Computed values

We ran HSE06 hybrid DFT on P7 Y1 (P21/c) and found that its calculated bandgap is 1.1 eV.
We ran HSE06 + spin-orbit coupling on electrons in the conduction band of Ga1 S3 Sb1 (Pnma) and found that its peak relaxation-time-normalized power factor at 600 K with S at least 100 μV K⁻¹ in absolute value is 9.0 ×10¹⁰ W/(m K² s).
We ran r2SCAN meta-GGA on SrMgP3O2N5 (P21/c) and found that its B/G is 1.68, its longitudinal acoustic velocity is 7.41 km s⁻¹, its v_t is 4.27 km s⁻¹, its average sound speed v_avg is 4.74 km s⁻¹, its Debye temperature T_D is 620 K and its κ_min is 1.7 W/m·K.
When the Ag5 Au4 Zn2(31-2) surface (C2/m) is calculated with the study of adsorption in HSE06 (starting from r2SCAN's structures), the hybrid-DFT (HSE06) adsorption energy for *H is 0.05 eV, the hybrid-DFT (HSE06) adsorption energy for *Cl is -0.88 eV and the ΔΔE_ads(H − Cl) from HSE06 hybrid DFT is 0.92 eV.
When MgNiO2 (R-3m) (temperature: 300) is calculated with Boltzmann equation in r2SCAN+U (remark: without scattering by spins), the mean phonon thermal conductivity κ_ph at room temperature calculated using r2SCAN with a Hubbard U correction is 25.2 W/m·K, the minimum over directions of the lattice thermal conductivity κ_l at room temperature from Boltzmann transport using r2SCAN with a Hubbard U correction is 21.80 W/m·K and the ratio of κ_ph along the most conductive direction to that along the least conductive (300 K, Boltzmann equation, r²SCAN+U) is 1.23.
When the Ag1 Al1 Cd2 S4(010) surface (Cm) is calculated with r2SCAN meta-GGA, the surface IP is 5.9 eV.
We ran r2SCAN meta-GGA on As1 Ca2 Cu2 P1 (P-6m2) (+1.6% uniaxial strain along [1-100]) and found that its volume is 19 Å3/atom.
When K2 Mg1 Np2 Se6 (C2/m) is calculated with r2SCAN+rVV10, the energy offset ΔE to the next same-spin valence band is 0.02 eV.
When Bi1 O6 Sr2 Y1 (C2/m) is calculated with r2SCAN meta-GGA, the electron band mass is 0.55 m0.
When Fd-3m ZnAl2O4(100) covered by Im-3m W(110), fit 2 is calculated with r2SCAN+rVV10, the minimum distance across the interface d_min is 2.06 Å and the interface dipole Δ is -0.690 eV.
We ran r2SCAN with HSE06 band edges on Cl on O's site in PtP2O6 (Pmna) (site 8i at 0.11 0.26 0.83) and found that its charge-state transition level (1+/0) referenced to the VBM is 2.20 eV, its donor ionization energy (1+/0) is 2.19 eV, its acceptor ionization energy (0/1-) is 2.47 eV and its charge-state transition level (0/1-) under the CBM is 1.92 eV.
When SnO (stannous oxide) (Pmn21) (+4.5% shear strain between [100] and [001]) is calculated with HSE06+D3(BJ) (remark: doubtful), the harmonic mean of the directional hole effective masses is 0.664 m0.
When Bi1 Cu1 Pt1 S2 (Cmc21) is calculated with r2SCAN meta-GGA, the rigidity modulus is 35 GPa and the tensile modulus is 94 GPa.
We ran r2SCAN meta-GGA on C1 Sc3 Se1 (P21/m) and found that its plasma energy is 1.51 eV, its √⟨v_F²⟩ is 1.93 ×10⁵ m/s, its ρ·λ is 44.1 ×10⁻¹⁶ Ω m², its ω_p,min is 1.23 eV, its highest plasma frequency ω_p in any direction is 1.81 eV and its ρλ product along the best axis is 30.2 ×10⁻¹⁶ Ω m².
When Ni1 Pt1 Rh1 Sn1 (F-43m) is calculated with r2SCAN meta-GGA, the J_s is 0.072 T and the DOS spin polarization at E_F is -65 %.
We ran HSE06 hybrid DFT on a Zr self-interstitial (Zr_i) in NZP-type rubidium zirconium phosphate (remark: further charges may be stable) and found that its charge-state transition level (4+/3+) referenced to the VBM is 2.78 eV, its charge-state transition level (4+/3+) under the CBM is 3.55 eV, its charge-state transition level (3+/2+) referenced to the VBM is 4.19 eV, its charge-state transition level (3+/2+) under the CBM is 2.14 eV, its charge-state transition level (2+/1+) referenced to the VBM is 4.20 eV and its charge-state transition level (2+/1+) under the CBM is 2.12 eV.